We ran PBEsol+DMFT on LaCoAs [I4_1md, tetragonal] (in the LaPtAs lattice) and found that its electronic heat capacity coefficient γ is 18.156 mJ/(mol K²).